a learned potential, harmonic, at constant volume, without any electrons' part, on a structure that the potential relaxed and DFT didn't run on Ni15Sb2As4 (P63cm), element: Sb finished: harmonic heat capacity at 298 K by a learned potential = 489 J/(mol K)
PBEsol+DMFT run on WMo2O6 (001) (P42/mnm), thickness t = 4.0 Å finished: electronic heat capacity coefficient γ = 6.930 mJ/(mol K²)
r2SCAN run on NaCuUS4 (P21/m) finished: energy above hull = 73 meV/atom, cohesive energy = 4.34 eV/atom, states at Fermi level = 0.15 per eV per atom, unenhanced Sommerfeld coefficient = 2.52 mJ/(mol K²), density = 5.17 g/cm³, formation energy with spin-orbit coupling = -1.165 eV/atom
r2SCAN run on BaCu4Al2 (I4/mcm) finished: energy above hull = 64 meV/atom, cohesive energy = 3.71 eV/atom, states at Fermi level = 0.49 per eV per atom, unenhanced Sommerfeld coefficient = 8.12 mJ/(mol K²), density = 6.14 g/cm³
r2SCAN run on Y3Ir7Zn2 (R-3m) finished: energy above hull = 6 meV/atom, cohesive energy = 6.15 eV/atom, states at Fermi level = 0.64 per eV per atom, unenhanced Sommerfeld coefficient = 18.0 mJ/(mol K²), density = 13.96 g/cm³, formation energy with spin-orbit coupling = -0.728 eV/atom
PBEsol+DMFT run on MoSiO2 (P3m1), under an applied pressure of 2 GPa finished: electronic heat capacity coefficient γ = 3.228 mJ/(mol K²)
r2SCAN run on Y2Pd9Sn (P4/mmm) finished: energy above hull = 5 meV/atom, cohesive energy = 4.78 eV/atom, states at Fermi level = 0.33 per eV per atom, unenhanced Sommerfeld coefficient = 9.5 mJ/(mol K²), density = 10.34 g/cm³, formation energy with spin-orbit coupling = -0.745 eV/atom
PBEsol+DMFT run on La2PdSi (Amm2) finished: electronic heat capacity coefficient γ = 6.336 mJ/(mol K²)
r2SCAN run on Ru2GaGe (P4/mmm) finished: energy above hull = 3 meV/atom, cohesive energy = 5.13 eV/atom, states at Fermi level = 0.51 per eV per atom, unenhanced Sommerfeld coefficient = 4.80 mJ/(mol K²), density = 10.58 g/cm³
PBEsol run on NbAl (P63/mmc) finished: entropy at 298.15 K = 56.80 J/(mol K)
PBEsol+DMFT run on MgTi2Co3 (P4/mmm) finished: electronic heat capacity coefficient γ = 21.576 mJ/(mol K²)
PBEsol+DMFT run on L10 VIr (P4/mmm), [110], [001] shear strain component = +3.6% finished: electronic heat capacity coefficient γ = 6.684 mJ/(mol K²)
r2SCAN, quasi-harmonic to first order, at constant pressure, with the electrons' part, if any run on TcPdAs6 (Pn-3) finished: heat capacity at constant pressure at 300 K by r2SCAN = 192.0 J/(mol K)
PBEsol+DMFT run on Na2TiAlTe4 (P-3m1), (1+1) SL finished: electronic heat capacity coefficient γ = 21.848 mJ/(mol K²)
r2SCAN run on AgSiF6 (P-1) finished: isochoric heat capacity (50 K) = 32.8 J/(mol K), isochoric heat capacity (100 K) = 68.8 J/(mol K), isochoric heat capacity (200 K) = 122.4 J/(mol K), isochoric heat capacity (298 K) = 152.8 J/(mol K), isochoric heat capacity (600 K) = 184.8 J/(mol K), isochoric heat capacity (1000 K) = 193.6 J/(mol K)
r2SCAN+rVV10 run on La6Bi3Te2Se (C2/m) finished: energy above hull = 22 meV/atom, cohesive energy = 5.04 eV/atom, states at Fermi level = 0.45 per eV per atom, unenhanced Sommerfeld coefficient = 12.6 mJ/(mol K²), density = 7.28 g/cm³, formation energy with spin-orbit coupling = -1.635 eV/atom
r2SCAN+rVV10 run on Nb6TeSe2 (C2/m) finished: energy above hull = 8 meV/atom, cohesive energy = 5.93 eV/atom, states at Fermi level = 0.66 per eV per atom, unenhanced Sommerfeld coefficient = 14.04 mJ/(mol K²), density = 7.72 g/cm³, formation energy with spin-orbit coupling = -0.532 eV/atom
r2SCAN run on Zr6Ni16Ge7 (Fm-3m) finished: isochoric heat capacity (50 K) = 142 J/(mol K), isochoric heat capacity (100 K) = 415 J/(mol K), isochoric heat capacity (200 K) = 618 J/(mol K), isochoric heat capacity (298 K) = 673 J/(mol K), isochoric heat capacity (600 K) = 710 J/(mol K), isochoric heat capacity (1000 K) = 719 J/(mol K)
r2SCAN+rVV10 run on Ba3PdO (C2/c) finished: energy above hull = 92 meV/atom, cohesive energy = 4.08 eV/atom, states at Fermi level = 0.53 per eV per atom, unenhanced Sommerfeld coefficient = 6.20 mJ/(mol K²), density = 4.98 g/cm³
PBEsol+DMFT run on Hf4Cr2IrRh (P4/mmm) finished: electronic heat capacity coefficient γ = 19.408 mJ/(mol K²)
r2SCAN run on Sr2YRhO6 (P21/c) finished: energy above hull = 0.0 meV/atom, cohesive energy = 5.56 eV/atom, states at Fermi level = 0.36 per eV per atom, unenhanced Sommerfeld coefficient = 8.5 mJ/(mol K²), density = 5.65 g/cm³
r2SCAN run on ScPd5Ge (P4/mmm) finished: energy above hull = 0.0 meV/atom, cohesive energy = 4.81 eV/atom, states at Fermi level = 0.17 per eV per atom, unenhanced Sommerfeld coefficient = 2.87 mJ/(mol K²), density = 9.68 g/cm³
r2SCAN run on La5Ni (Cm) finished: energy above hull = 59 meV/atom, cohesive energy = 4.10 eV/atom, states at Fermi level = 1.00 per eV per atom, unenhanced Sommerfeld coefficient = 14.10 mJ/(mol K²), density = 6.22 g/cm³
PBEsol+DMFT run on Nb5O2 (I4/mmm) finished: electronic heat capacity coefficient γ = 12.502 mJ/(mol K²)